First-principles data

Formula  Symmetry  Method  Result
BaMg2In2  P4/nmm, tetragonal  r2SCAN meta-GGA  Ba 5p PDOS per atom integrated over occupied states 6.0; centroid of the occupied Ba 5p PDOS (EF = 0) -13.76 eV; In 5s PDOS per atom integrated over occupied states 1.6; centroid of the occupied In 5s PDOS (EF = 0) -5.23 eV; In 5p PDOS per atom integrated over occupied states 3.2; centroid of the occupied In 5p PDOS (EF = 0) -1.45 eV
Sr3Au2Sn7  P2/m, monoclinic  r2SCAN meta-GGA  Au 5d PDOS per atom integrated over occupied states 9.6; centroid of the occupied Au 5d PDOS (EF = 0) -5.24 eV; Sn 5s PDOS per atom integrated over occupied states 1.6; centroid of the occupied Sn 5s PDOS (EF = 0) -7.19 eV; Sn 5p PDOS per atom integrated over occupied states 2.9; centroid of the occupied Sn 5p PDOS (EF = 0) -2.74 eV
C11H11N5O7  Cc, monoclinic  r2SCAN+rVV10  N 2p PDOS per atom integrated over occupied states 2.4; occupied N 2p band centre relative to the VBM -7.06 eV
C10H10MnN8O6  P-1, triclinic  r2SCAN+rVV10  Mn 3d PDOS per atom integrated over occupied states 5.2; occupied Mn 3d band centre relative to the VBM -1.71 eV; C 2p PDOS per atom integrated over occupied states 2.0; occupied C 2p band centre relative to the VBM -6.34 eV; O 2p PDOS per atom integrated over occupied states 4.8; occupied O 2p band centre relative to the VBM -4.95 eV